Calculated properties

CrNb4C2S4 (#10) was studied in r2SCAN meta-GGA, where its centroid of the occupied S 3p PDOS (EF = 0) equals -4.55 eV.
Cu5Ga2S7 (#5) was studied in r2SCAN meta-GGA, where its centroid of the occupied S 3p PDOS (EF = 0) equals -3.69 eV.
Within r2SCAN+rVV10, AgBi4S7 (#8) is found to have a centroid of the occupied S 3p PDOS (EF = 0) of -2.56 eV.
U3MnSb5 (#193) was studied in r2SCAN meta-GGA, where its centroid of the occupied Sb 5s PDOS (EF = 0) equals -9.48 eV, its Sb 5p PDOS per atom integrated over occupied states equals 3.4 and its centroid of the occupied Sb 5p PDOS (EF = 0) equals -2.81 eV.
Within r2SCAN meta-GGA, Y8As4S3 (#12) is found to have a centroid of the occupied S 3p PDOS (EF = 0) of -5.13 eV.
Within r2SCAN meta-GGA, Y8C4Bi (#12) is found to have a centroid of the occupied Bi 6p PDOS (EF = 0) of -2.70 eV.
Ac4AuI5 (#12) was studied in r2SCAN+rVV10, where its centroid of the occupied I 5p PDOS (EF = 0) equals -4.65 eV.
Y4CPSe2 (#10) was studied in r2SCAN meta-GGA, where its centroid of the occupied Se 4p PDOS (EF = 0) equals -4.33 eV.
Th5AsS4 (#71) was studied in r2SCAN meta-GGA, where its centroid of the occupied As 4p PDOS (EF = 0) equals -3.41 eV, its S 3p PDOS per atom integrated over occupied states equals 4.3 and its centroid of the occupied S 3p PDOS (EF = 0) equals -5.35 eV.
SnIrS3 (#11) was studied in r2SCAN+rVV10, where its centroid of the occupied S 3p PDOS (EF = 0) equals -4.06 eV.
BaInGe2Se6 (#15) was studied in r2SCAN+rVV10, where its centroid of the occupied Ge 4s PDOS (EF = 0) equals -10.03 eV, its Ge 4p PDOS per atom integrated over occupied states equals 2.2, its Se 4p PDOS per atom integrated over occupied states equals 4.6 and its centroid of the occupied Se 4p PDOS (EF = 0) equals -3.40 eV.
Within r2SCAN meta-GGA, TbRu2CP (#63) is found to have a centroid of the occupied P 3p PDOS (EF = 0) of -5.15 eV.
Within r2SCAN meta-GGA, SrAg2InS4 (I-42m) is found to have a centroid of the occupied S 3p PDOS (EF = 0) of -2.90 eV.
Within r2SCAN+rVV10, La4Sb3Se (P2/c) is found to have a centroid of the occupied Sb 5p PDOS (EF = 0) of -2.28 eV, a Se 4p PDOS per atom integrated over occupied states of 4.6 and a centroid of the occupied Se 4p PDOS (EF = 0) of -4.05 eV.
Within r2SCAN+rVV10, YInBi (I4/mmm) is found to have a centroid of the occupied Bi 6s PDOS (EF = 0) of -11.04 eV, a Bi 6p PDOS per atom integrated over occupied states of 3.5 and a centroid of the occupied Bi 6p PDOS (EF = 0) of -2.42 eV.
Within r2SCAN meta-GGA, HfCo2SiC (#63) is found to have a centroid of the occupied C 2p PDOS (EF = 0) of -4.82 eV.